First-principles data

## LaAuSb2 (space group P4/nmm)
r²SCAN, with independent particles results
thin-film extinction coefficient (k) at λ = 365 nm: 2.75
film refractive index at 365 nm: 2.25